Mn-cordierite (Mn₂Al₄Si₅O₁₈) by r²SCAN+U → volume of the unit cell 1607 Å³, number of formula units Z 4